First-principles data

compound, system, functional, remark, result
Mg_Ge or Mg_Si at the interface between Si and the Si0.75Ge0.25(001) substrate, impurity sheet density 1.66×10¹⁴ cm⁻², HSE, the alloy is an ordered stand-in, "energy change on moving the impurity from the main interface site to the Si site in the bulk of Si0.75Ge0.25 0.06 eV; ΔE vs. main interface site (Si site, 3rd atomic layer of Si0.75Ge0.25) 0.00 eV; dopant energy on the Si lattice site in the second Si0.75Ge0.25 atomic layer from the interface, relative to the primary interface site 0.01 eV; site energy w.r.t. the main interface site (substitutional, bulk-like Si) 0.28 eV"
hydrogen on an interstitial interface site of a TiN(111) film on Si(111), impurity sheet density 1.95×10¹⁴ cm⁻², HSE, another sort of site lies lower; the contact is strongly strained; an idealized interface; the same calculation in r2SCAN failed its lab check, "relative energy of an interstitial in bulk silicon (main interface site as zero) 2.40 eV; energy difference, interfacial interstitial minus principal interface site 0.00 eV; interface Si-site substitution energy relative to the main interface site -0.18 eV; ΔE (main interface site → interstitial site in bulk TiN) 3.27 eV"
Al_Si substitutional impurity at the ZrSi2(010)∥Si(001) interface, impurity sheet density 1.69×10¹⁴ cm⁻², HSE, the contact is strongly strained; an idealized interface; the same calculation in r2SCAN failed its lab check, "site energy w.r.t. the main interface site (substitutional, bulk-like Si) 1.42 eV; E_rel (substitutional, Si atomic layer 3, main interface site = 0) 0.72 eV; dopant energy on the Si lattice site in the second ZrSi2 atomic layer from the interface, relative to the primary interface site 0.00 eV; energy change on moving the impurity from the main interface site to the Si site in the bulk of ZrSi2 -0.04 eV"